DFT results

BaZn<sub>2</sub>(AsO<sub>4</sub>)<sub>2</sub> (No. 148) by r2SCAN -> basal-plane hole effective mass 1.9 mₑ, hole mass parallel to the c-axis 17 mₑ
cesium yttrium cobalt chloride (CsYCoCl<sub>6</sub>) (No. 5) by r²SCAN+U+rVV10 -> m*<sub>h</sub>,b 6.5 mₑ, effective hole mass along a direction tilted 12° from the normal to the b–c plane 8.3 mₑ, effective mass of holes at 12° to the c-axis 12 mₑ
C11H9BrN2O2 (P-1) by r²SCAN+rVV10 -> m*<sub>h</sub> (9° off [11−1]) 3.0 mₑ, effective hole mass along a direction 27° from the a axis 3.6 mₑ
magnesium uranium iodide (MgUI<sub>6</sub>) (No. 162) by r²SCAN+rVV10 -> basal-plane hole effective mass 7.7 mₑ